Simulation summary

Calculations on Sc2GaC2 (I4/mmm) with PET-OMAD-S (machine-learned potential) yield a lowest zone-centre optic mode frequency (negative when imaginary) of 137.6 cm-1.
With DFT-PBEsol, we obtain for tetragonal BaNi2As2 a lowest zone-centre optic mode frequency (negative when imaginary) of 34.71 cm-1.